Cl$_6$InRbSn [P312] by r²SCAN+rVV10 → quadrupole coupling size (Cl) 19.2 MHz, highest NQR line (Cl) 10.6 MHz
F$_5$LaMn [C2/c] by r²SCAN+U → quadrupole coupling size (Mn) 33.4 MHz, highest NQR line (Mn) 9.10 MHz
Rb$_8$SSb$_2$ [Immm] by r²SCAN+rVV10 → quadrupole coupling size (S) 5.73 MHz, highest NQR line (S) 2.87 MHz
Na3Cr2ZrS6 [C2/m] by r2SCAN → quadrupole coupling size (Zr) 15.6 MHz, highest NQR line (Zr) 4.65 MHz